Calculated properties

Compound  Symmetry  lab value  Theory  Result
Ba₂CrTcO₆  R3̄m  -  r²SCAN+U  density 6.48 g/cm³; signed distance to the hull of all other phases (positive above) 12 meV per atom; Fermi-level density of states 0.38 per eV per atom
AlVO₂F₄  Pc  -  r²SCAN+rVV10  density 3.50 g/cm³; signed distance to the hull of all other phases (positive above) 23 meV per atom; cohesion energy 5.51 eV per atom
Mn₂Au₃  I4/mmm  -  r2SCAN  density 13.97 g/cm³; signed distance to the hull of all other phases (positive above) -8 meV per atom; cohesion energy 3.67 eV per atom; Fermi-level density of states 0.27 per eV per atom
La₂RuN₄  I4/mmm  -  r2SCAN  density 7.46 g/cm³; Fermi-level density of states 0.424 per eV per atom
hexagonal Ta₂N  P3̄1m  Ta2N (P63/mmc): cohesive energy 7.98 eV per atom (atomization enthalpy at 298 K, thermochemical cycle); Ta2N (hexagonal, P63/mmc): density 15600 kg/m³, or 15.6 g/cm³  r2SCAN  density 15.67 g/cm³; cohesion energy 7.94 eV per atom; Fermi-level density of states 0.293 per eV per atom
Rb₂ScTiCl₆  P3̄m1  -  r²SCAN+U  density 2.88 g/cm³; signed distance to the hull of all other phases (positive above) 54 meV per atom
MgCuZn  Imma  -  r2SCAN  density 5.72 g/cm³; cohesion energy 2.57 eV per atom; Fermi-level density of states 0.23 per eV per atom
delafossite AgAlO2  R-3m  -  r2SCAN  density 6.29 g/cm³; signed distance to the hull of all other phases (positive above) -59 meV per atom; cohesion energy 5.22 eV per atom
NaBiO₃  Pnma  NaBiO3 (R-3): density 6.5 g/cm³ (given as relative density)  r2SCAN  density 7.20 g/cm³; signed distance to the hull of all other phases (positive above) 33 meV per atom; cohesion energy 3.62 eV per atom
CoTiF₆  R3̄  -  r2SCAN  density 3.53 g/cm³; signed distance to the hull of all other phases (positive above) -48 meV per atom; cohesion energy 4.99 eV per atom
HfPtZnGa₄  P4/mmm  -  r2SCAN  density 10.11 g/cm³; signed distance to the hull of all other phases (positive above) 46 meV per atom; cohesion energy 4.02 eV per atom; Fermi-level density of states 0.31 per eV per atom
Na₂AcBiO₄  C2  -  r2SCAN  density 6.98 g/cm³; signed distance to the hull of all other phases (positive above) 44 meV per atom; cohesion energy 4.56 eV per atom
RhTa₃  Pm3̄m  -  r2SCAN  density 15.71 g/cm³; average distance from each atom to its closest neighbor 2.889 Å; a-axis length 4.086 Å; average Ta-site bond length (12 nearest neighbors) 2.889 Å
β-NaN₃  -  density 1.8 g/cm³  r²SCAN+rVV10  density 1.93 g/cm³; signed distance to the hull of all other phases (positive above) -12 meV per atom; cohesion energy 4.05 eV per atom
B2 TiOs  -  -  PBE  density 13.35 g/cm³; signed distance to the hull of all other phases (positive above) -359 meV per atom; cohesion energy 7.55 eV per atom; Fermi-level density of states 0.19 per eV per atom
Ti₂Co₄SnSi  R3̄m  -  PBE  density 7.63 g/cm³; signed distance to the hull of all other phases (positive above) 16 meV per atom; cohesion energy 5.30 eV per atom; Fermi-level density of states 0.27 per eV per atom